Calculated properties

Task: estimate the r2SCAN meta-GGA result for trigonal Pt3CuAu2 [P-3m1].
Answer: unit-cell volume (6 atoms) 92.58 Å³ and volume per atom 15.43 Å³